First-principles data

At the DFT (r2SCAN) level, orthorhombic Ta6Nb5W (Immm, no. 71) shows a C11 of 267 GPa, a C12 of 156 GPa, a C13 of 171 GPa, a C22 of 281 GPa, a C23 of 156 GPa and a C33 of 266 GPa.
At the DFT (r2SCAN) level, tetragonal Pd5GaAs (P4/mmm, no. 123) shows a C11 of 232 GPa, a C12 of 143 GPa, a C13 of 132 GPa, a C33 of 242 GPa, a C44 of 77.0 GPa and a C66 of 82.5 GPa.
At the DFT (r2SCAN) level, hexagonal ScFeGe (P-62m, no. 189) shows a C11 of 201 GPa, a C12 of 58.7 GPa, a C13 of 66.5 GPa, a C33 of 216 GPa and a C44 of 77.5 GPa.
According to DFT (r2SCAN), tetragonal CuGeAs2 (I-42d, no. 122) has a C11 of 89.3 GPa, a C12 of 74.0 GPa, a C13 of 65.1 GPa, a C33 of 99.4 GPa, a C44 of 24.1 GPa and a C66 of 40.3 GPa.
According to DFT (r2SCAN), monoclinic Mg2Ni2Ga (C2/c, no. 15) has a C44 of 30.7 GPa, a C55 of 56.6 GPa, a C66 of 45.9 GPa, a C15 of -22.5 GPa, a C25 of 0.4 GPa and a C35 of -11.1 GPa.
At the r²SCAN+rVV10 level, Hg2O(NO3) (P21/c) shows a C11 of 77.3 GPa, a C12 of 46.3 GPa, a C13 of 41.2 GPa, a C22 of 80.9 GPa, a C23 of 42.8 GPa and a C33 of 48.5 GPa.
At the r²SCAN+rVV10 level, monoclinic Nb2NiSe6 (C2/m, no. 12) shows a C44 of 20.1 GPa, a C55 of 13.3 GPa, a C66 of 9.6 GPa, a C15 of 3.9 GPa, a C25 of 2.0 GPa and a C35 of 11.3 GPa.
According to DFT (r2SCAN), SrRh2SiP (I4mm) has a C11 of 212 GPa, a C12 of 74.2 GPa, a C13 of 55.2 GPa, a C33 of 56.4 GPa, a C44 of 79.5 GPa and a C66 of 98.5 GPa.
According to DFT (r2SCAN), trigonal Ti4Sn2CP (P-3m1, no. 164) has a C11 of 206 GPa, a C12 of 88.3 GPa, a C13 of 81.5 GPa, a C33 of 236 GPa, a C44 of 93.8 GPa and a C14 of 9.4 GPa.
At the DFT (r2SCAN) level, rhombohedral Nb2Ru3Ge2 (R3m, no. 160) shows a C11 of 366 GPa, a C12 of 160 GPa, a C13 of 155 GPa, a C33 of 346 GPa, a C44 of 84.7 GPa and a C14 of -5.5 GPa.
At the DFT (r2SCAN) level, rhombohedral CaHf4S8 (R-3m, no. 166) shows a C11 of 144 GPa, a C12 of 31.5 GPa, a C13 of 20.8 GPa, a C33 of 51.1 GPa, a C44 of 23.4 GPa and a C14 of -7.8 GPa.
According to DFT (r2SCAN), orthorhombic TaAlGe (F222, no. 22) has a C11 of 322 GPa, a C12 of 44.8 GPa, a C13 of 105 GPa, a C22 of 332 GPa, a C23 of 34.9 GPa and a C33 of 413 GPa.
At the DFT (r2SCAN) level, orthorhombic Cu2GaF6 (Pnnm, no. 58) shows a C44 of 23.2 GPa, a C55 of 13.3 GPa and a C66 of 16.8 GPa.
According to r²SCAN+rVV10, C13H5Cl4N2S (P-1) has a C44 of 7.7 GPa, a C55 of 3.0 GPa, a C66 of 1.7 GPa, a C14 of 0.0 GPa, a C15 of 0.1 GPa and a C16 of 0.6 GPa.
According to r²SCAN+rVV10, rhombohedral La2Pd2Se (R-3m, no. 166) has a C11 of 110 GPa, a C12 of 62.2 GPa, a C13 of 62.0 GPa, a C33 of 93.6 GPa, a C44 of 34.5 GPa and a C14 of -14.0 GPa.
According to r²SCAN+rVV10, cubic Ca12Bi4N3S (Im-3m, no. 229) has a C11 of 113 GPa, a C12 of 24.8 GPa and a C44 of 40.5 GPa.